- orthorhombic La2LiCsS4 [Cmcm]: r²SCAN+rVV10 cell volume (32 atoms) 889.9 Å³
- orthorhombic ThSrCsF7 [Imm2]: HSE06 cell volume 400.0 Å³, number of formula units Z 2, volume per atom 20.00 Å³
- tetragonal Pt2ScY [P4/mmm]: PET-MAD-S 1.6 (machine-learned potential) cell volume 77.50 Å³, number of formula units Z 1
- Pt5Sn [P-1]: HSE06 cell volume 95.15 Å³, number of atoms in the cell 6
- cubic ZrSnSrBaO6 [F-43m]: MACE-MPA-0 (machine-learned potential) cell volume 585.4 Å³, number of formula units Z 4
- tetragonal Zr3HfO8 [P-4m2]: revPBE cell volume 141.1 Å³, number of formula units Z 1
- orthorhombic Ge2N2O [Cmc21]: PBEsol cell volume (Z = 4) 277.2 Å³
- Ga3N2P [P3m1]: PET-OMAD-S (machine-learned potential) cell volume (Z = 1) 83.62 Å³, volume per atom 13.94 Å³
- InGa2S2Se [Cm]: r²SCAN+D3(BJ) cell volume 594.9 Å³, number of atoms in the cell 24, volume per atom 24.79 Å³
- trigonal V3WS4Te4 [P3m1]: rVV10 cell volume (Z = 1) 262.3 Å³
- monoclinic Nb2InO6 [C2/m]: r2SCAN cell volume 243.7 Å³, number of atoms in the cell 18
- rhombohedral CdLi4N2 [R-3m]: r²SCAN+D3(BJ) cell volume (hexagonal axes) 226.8 Å³, number of atoms in the cell 21